DFT results

r²SCAN+DMFT at 600 K with a fixed double counting predicts that W2MoMn3B4 in Amm2 has a relative resistivity variation (assumed scattering rate 1/τ → 0.1/τ) of 12 %, a DMFT power factor in the paramagnetic state at 600 K of 0.7 μW/(cm K²) and an electronic contribution to the thermal conductivity of the paramagnetic phase at 600 K (DMFT) of 14.0 W/m·K.